First-principles data

| Formula | Symmetry | Theory | Result |
|---|---|---|---|
| tetragonal Cs2AgTlCl2F4 | I4/mmm | SevenNet-l3i5+D3(BJ) (machine-learned potential) | volume of the conventional unit cell (20 atoms) 476.3 Å³ |
| cubic PtGaAl | F-43m | DFT (r2SCAN) | volume of the conventional unit cell (Z = 4) 206.9 Å³ |